DFT results

Task: estimate the r2SCAN+rVV10 result for TeOCl4 in I4/m, #87.
Answer: cell volume (Z = 2) 281.5 Å³ and volume per atom 23.46 Å³

Task: estimate the DFT (PBE) result for FePtNi2 in P-6m2, #187.
Answer: unit-cell volume 50.49 Å³ and number of formula units Z 1

Q: What does DFT (r2SCAN) give for SrYAl3O7 in Cmm2?
A: The conventional cell volume (48 atoms) is 620.2 Å³ and the volume per atom is 12.92 Å³.

Q: What does DFT (r2SCAN) give for CoAg3 in Pm-3m, #221?
A: The unit cell volume (Z = 1) is 64.65 Å³.

Q: What does DFT (r2SCAN) give for Nb5Pd4P4 in I4/m, #87?
A: The unit cell volume is 390.5 Å³, the number of atoms in the cell is 26 and the volume per atom is 15.02 Å³.

Task: estimate the r2SCAN+rVV10 result for La3Zn22 in I41/amd, #141.
Answer: volume of the unit cell 1643 Å³ and number of formula units Z 4

Task: estimate the DFT (r2SCAN) result for Ta4Mo in I4/mmm, #139.
Answer: unit-cell volume 174.8 Å³ and number of formula units Z 2

Q: What does r2SCANh give for NiCrTiS4 in Imma, #74?
A: The cell volume is 486.4 Å³ and the number of formula units Z is 4.